{"compound": "Nb2Co2GaBi", "space_group": "I-42d", "method": "r2SCAN", "rms thermal displacement of Bi atoms parallel to c at 298 K [Å]": 0.063, "rms displacement of Bi perpendicular to c at 298 K [Å]": 0.059}
{"compound": "low-barium disilicate", "system": "K on the Ba site", "method": "r2SCAN with HSE06 band edges", "remark": "further charges may be stable", "zero-phonon energy for electron capture at a centre of charge 0 [eV]": 4.78, "reorganization energy for electron capture by the q = 0 defect [eV]": 1.45, "mean phonon energy E_ph for capture of an electron by the 0 charge state [meV]": 80, "classical CC-diagram barrier to nonradiative electron trapping by a defect of charge 0 [eV]": 1.91, "luminescence band maximum for radiative capture of an electron by the defect with charge 0 [eV]": 3.33, "FWHM at room temperature of the luminescence from electron capture by a centre of charge 0 [eV]": 0.84}